Calculated properties

When SrHo2S4 in Pnma (at 600 K) is calculated with r2SCAN, the median speed (heat carriers along the worst direction) is 1.6 km/s and the median lifetime (heat carriers along the worst direction) is 8.0 ps.